First-principles data

Crystal; Symmetry; Theory; Result
Mo5Ta2Ti; I4/mmm, no. 139; GGA-PBEsol; "volume of the conventional unit cell 253.0 Å³; number of atoms in the cell 16"
AuNb4; Fmmm, no. 69; r²SCAN; "volume of the conventional unit cell (20 atoms) 355.6 Å³; volume per atom 17.78 Å³"
AlGa2In2As5; I-4m2, no. 119; rev-vdW-DF2; "volume of the conventional unit cell (20 atoms) 519.1 Å³; volume per atom 25.96 Å³"
AlAuCu2; F-43m, no. 216; GGA-PBE; "volume of the conventional unit cell 226.6 Å³; number of atoms in the cell 16"
In3AlGaBP6; Cm, no. 8; GGA-PBEsol; "volume of the conventional unit cell 502.2 Å³; number of formula units Z 2"
ZrPtSb; Pnma; r²SCAN; volume of the conventional unit cell (12 atoms) 241.7 Å³
PtLa4Te2Se; P2/m, no. 10; r2SCAN+rVV10; "volume of the conventional unit cell 248.4 Å³; number of formula units Z 1"
Cd3HgZn2Te5Se; Cm; r²SCAN; "volume of the conventional unit cell 764.4 Å³; number of formula units Z 2"
Cd3CaO4; Cmmm, no. 65; r2SCAN+rVV10; "volume of the conventional unit cell 208.5 Å³; number of atoms in the cell 16"
Tl3RbBr3Cl; Pm-3m, no. 221; r²SCAN; "volume of the conventional unit cell 298.1 Å³; number of atoms in the cell 8"
BiRu4P; P4mm, no. 99; r²SCAN; volume of the conventional unit cell (6 atoms) 95.79 Å³
In2Se3; R3m, no. 160; r²SCAN; volume of the conventional unit cell (hexagonal axes, Z = 3) 427.3 Å³